Computed values

[HSE06] tetragonal CuIn3P2Te2 [P-4m2, #115], C at the P position: transition level above valence band (0/-1) = 0.04 eV, transition level below conduction band (0/-1) = 0.76 eV